Computed values

- Cu3AlTe4 in P-43m, cubic: r2SCAN centre of gravity of the occupied Te 5p states with respect to the Fermi energy -2.91 eV
- CaPtInGa in Cmc2_1, orthorhombic: r2SCAN n(Ga 4s) per atom summed over filled states 1.3, centre of gravity of the occupied Ga 4s states with respect to the Fermi energy -6.40 eV, n(Ga 4p) per atom summed over filled states 2.4, centre of gravity of the occupied Ga 4p states with respect to the Fermi energy -2.99 eV